Calculated properties

Within GGA-PBEsol, HgScOSe in C2/m is found to have a transverse elastic wave velocity in the polycrystal of 1.842 km s⁻¹ and a Debye temperature from elastic constants of 231.0 K. InGaSe$_{2}$ in Cc was studied in GGA-PBEsol, where its transverse elastic wave velocity in the polycrystal equals 1.623 km s⁻¹ and its Debye temperature from elastic constants equals 182.0 K. Within MACE-MPA-0+D3(BJ) (machine-learned potential), LiAgGa$_{2}$Se$_{4}$ in I$\bar{4}$ is found to have a transverse elastic wave velocity in the polycrystal of 1.751 km s⁻¹ and a Debye temperature from elastic constants of 203.9 K. Within SevenNet-0 (machine-learned potential), Cu$_{2}$ZnGeTe$_{2}$S$_{2}$ in Fmm2 is found to have a transverse elastic wave velocity in the polycrystal of 1.522 km s⁻¹ and a Debye temperature from elastic constants of 179.5 K. Mg$_{3}$Y$_{3}$Hg$_{3}$TlIn$_{2}$ in Imm2 was studied in PET-MAD-S 1.6 (machine-learned potential), where its transverse elastic wave velocity in the polycrystal equals 1.327 km s⁻¹ and its Debye temperature from elastic constants equals 155.5 K. Within GGA-PBEsol, CrIrPd$_{6}$ in P4/mmm (remark: doubtful) is found to have a transverse elastic wave velocity in the polycrystal of 2.536 km s⁻¹ and a Debye temperature from elastic constants of 348.7 K. Within PET-OMAD-S (machine-learned potential), Cd$_{2}$GeSiAs$_{3}$P in P1 is found to have a transverse elastic wave velocity in the polycrystal of 2.451 km s⁻¹ and a Debye temperature from elastic constants of 284.1 K. ScAlTa$_{2}$O$_{8}$ in Cmmm was studied in GGA-PBEsol, where its transverse elastic wave velocity in the polycrystal equals 3.910 km s⁻¹ and its Debye temperature from elastic constants equals 582.2 K.